According to DFT (r2SCAN), Sn$_2$Zn$_2$Se$_3$Te (#8) has a D$_{calc}$ of 5.362 g/cm^3, an average nearest-neighbor distance ⟨d$_{NN}$⟩ of 2.573 Å, an a-axis length of 15.65 Å, a unit-cell edge length b of 4.112 Å, a cell parameter along the c axis of 7.137 Å and a conventional unit cell angle β of 98.77 deg.
According to hybrid DFT (HSE06), Na$_3$CoPd$_3$O$_8$ (#12) has a max abs(m) in Co atomic spheres of 2.61 μB, a max abs(m) in Pd atomic spheres of 0.58 μB and a max abs(m) in O atomic spheres of 0.14 μB.
At the DFT (r2SCAN) level, the 237Np nuclear gamma resonance (NGR) spectrum of Tl$_2$CoNp$_3$O$_{12}$ (#2) shows an average isomer shift relative to NpAl$_2$ of -64 mm/s.
According to DFT (r2SCAN), dilute-limit Ti incorporation in Ir$_2$Si (#62) (remark: it replaces Si) has a solution enthalpy at the solid solubility limit of 0.86 eV and a ΔV of 2.8 Å³ per solute atom.
According to r²SCAN+rVV10, C16H14N2O4S (P21) has a d$_{NN}$(H–N) of 1.02 Å, a d$_{NN}$(C–H) of 1.08 Å, a d$_{NN}$(C–N) of 1.15 Å, a d$_{NN}$(C–O) of 1.22 Å, a nearest-neighbour spacing d(C–C) of 1.38 Å and a d$_{NN}$(O–S) of 1.43 Å.
According to r²SCAN+rVV10, amorphous In$_{0.46}$Sn$_{0.29}$Si$_{0.25}$O$_{1.77}$ (remark: a learned potential made the glass) has a material density of 5.701 g/cm^3, a tensile modulus of 105.926 GPa, a cation coordination number (mean) of 5.341, an average distance between bonded atoms of 2.028 Å and an E$_{form}$ of -2.081 eV/atom.
According to DFT (r2SCAN), BaAg2Al5 (Immm) has a calculated bandgap of 0.0 eV.
According to DFT (r2SCAN), HgCdSeTe (#115) (same cell size and shape as HgZnSeTe) has an average nearest-neighbor distance ⟨d$_{NN}$⟩ of 2.638 Å and an average Cd-site bond length (4 nearest neighbors) of 2.648 Å.
At the DFT (r2SCAN) level, Sr$_2$Ir$_3$CuSb$_4$ (#115) shows a cell volume per atom of 22 Å³/atom.
According to HSE06 + SOC, InGa$_2$As$_3$ (#9) has a largest principal value of the undoped σ/τ tensor at 600 K of 0.00043 ×10¹⁸ per Ω m s, a largest principal value of the undoped σ/τ tensor at 900 K of 0.015 ×10¹⁸ per Ω m s, an undoped electrical conductivity over relaxation time along the second principal axis at 600 K of 0.00042 ×10¹⁸ per Ω m s, an undoped electrical conductivity over relaxation time along the second principal axis at 900 K of 0.015 ×10¹⁸ per Ω m s, an undoped electrical conductivity over relaxation time along the third principal axis at 600 K of 0.00042 ×10¹⁸ per Ω m s and an undoped electrical conductivity over relaxation time along the third principal axis at 900 K of 0.015 ×10¹⁸ per Ω m s.
According to r²SCAN+U+rVV10 shifted to the HSE06 gap, HfTiI6 (C2/m) has a long-wavelength refractive index of 2.35, an ion-clamped dielectric constant of 5.54, a long-wavelength birefringence of 0.345, a Δn(589 nm) of 0.366 and a direct absorption edge (α = 1 μm⁻¹) of 1.84 eV.
At the r²SCAN shifted to the HSE06 gap level, Ra$_2$NpAmO$_6$ (#225) shows a long-wavelength refractive index of 2.21, an ion-clamped dielectric constant of 4.88, a refractive index at a wavelength of 589 nm of 2.38, a direct absorption edge (α = 1 μm⁻¹) of 2.61 eV, a calculated absorption onset energy minus bandgap of 0.15 eV and a direct absorption edge (α = 10 μm⁻¹) of 2.87 eV.
At the DFT (r2SCAN) level, Cu$_2$Al (#139) shows a wavelength of the reflectance dip of 530 nm and a reflectivity at the dip of 42 %.
At the PET-OMat-S (machine-learned potential) level, Y$_2$Ni$_4$SnSi$_3$ (#38) shows a ΔE$_f$ of -0.7 eV/atom.
At the r²SCAN+U level, NiO (Fm-3m) shows a largest sphere-integrated spin magnetic moment of 1.66 μB. Experimentally, it has an ordered moment of 1.81 μB (single crystal, for Ni, form factor extrapolated to Q = 0, neutron diffraction).
According to DFT (r2SCAN), ScFeCo$_2$C (#123) has a total magnetic moment per atom of 0.4 μB/atom.
According to hybrid DFT (HSE06), YTeF (#194) (under uniaxial strain of +2.4% in the [11$\bar{2}$0] direction) has an average Poisson strain of -0.699 %.
At the r²SCAN+U+rVV10 level, Rb$_2$CuI$_2$Cl$_2$ (#64) shows a magnitude of the Cu spin magnetic moment with spin-orbit coupling of 0.44 μB.
According to DFT (r2SCAN), GdU4N4S5 (I4/mmm) has a magnitude of the Gd spin magnetic moment with spin-orbit coupling of 6.94 μB and a net μ$_{spin}$ (SOC) of 2.71 μB per formula unit.
At the PBEsol+DMFT level, Ca2V3O8 (C2/m) shows a largest local d moment surviving at long times in the paramagnet of 0.995 μB and a largest instantaneous d-shell magnetic moment of 1.563 μB.
According to DFT-PBEsol, CsDyO$_2$ (#166) (same cell size and shape as RbDyO$_2$) has a total magnetic moment per atom of 1.2 μB/atom.
According to DFT (r2SCAN), Mg$_2$Co$_{12}$P$_7$ (#174) has a N(E$_F$) of 0.42 per eV per atom.
At the r²SCAN+rVV10 with HSE06 band edges level, a tetragonal Sn(100) contact to cubic MgAl$_2$O$_4$(110) (remark: this method failed a lab check: a barrier's change between two metals on one substrate) shows a Schottky barrier to the conduction band of 3.44 eV and a Schottky barrier to the valence band of 3.83 eV.
According to r²SCAN+rVV10 with HSE06 band edges, silicon on the aluminum site in Cu$_2$Al$_2$Te$_3$Se (#5) has a zero-phonon line (ZPL) for hole capture at q = 0 of 1.32 eV, a relaxation energy for hole capture in charge state 0 of 0.30 eV, an average phonon energy for hole capture in charge state 0 of 19 meV, a Huang–Rhys factor S (lower bound, hole capture, q = 0) of 15.4, a ΔE$_b$ (classical, nonradiative hole capture, q = 0) of 0.89 eV and a PL band maximum ħω_max for radiative capture of a VBM hole in charge state 0 of 1.03 eV.
At the r²SCAN+rVV10 with HSE06 band edges level, lanthanum on the strontium site in Sr$_4$As$_2$O (#139) (4c (0, 0.5, 0)) shows a donor level (1+/0) below E$_c$ of 0.01 eV.
According to DFT (r2SCAN), the (110) facet of TaCu$_2$Al (#123) (8.1 Å thin film) has a surface energy σ of 2.0 J m⁻².
According to DFT (r2SCAN), LiAgPuS$_3$ (#11) has a ΔE$_{hull}$ of 21 meV/atom, a cohesive energy of the solid of 4.07 eV/atom, a D$_{calc}$ of 5.95 g/cm^3 and an E$_{form}$ (SOC) of -1.306 eV/atom.
At the PBEsol+SOC level, AuNiO$_2$ (#166) shows a density of states within about 0.2 eV of the Fermi energy of 0.560 states/eV per atom, a highest spin moment of any atom of 0.739 μB and a highest atom-resolved orbital moment m$_L$ in absolute value of 0.059 μB.
According to r²SCAN + SOC, Hf5Mn4Rh (P4/mmm) has a magnetic anisotropy constant K of -1.02 MJ/m³ and an E$_{MCA}$ of -0.53 meV per magnetic atom.
At the r²SCAN+U level, BaV$_{13}$O$_{18}$ (#1) shows an effective mass of electrons of 20.00 mₑ.
At the r²SCAN+U+rVV10 shifted to the HSE06 gap level, TlTiSn2Cl8 (P-1) shows a calculated absorption onset energy minus bandgap of 0.81 eV, a direct absorption edge (α = 10 μm⁻¹) of 4.34 eV, a direct-transition absorption coefficient α(589 nm) of 0.00 per μm and an ideal PCE at 0.5 μm absorber thickness (direct transitions only) of 3.0 %.
At the MGGAC level, a (0001) slab of NbAu$_4$ (~12 Å slab cut parallel to {111} of the cubic parent structure, with Ag occupying the outermost Au sites) shows a calculated bandgap of 0.0 eV.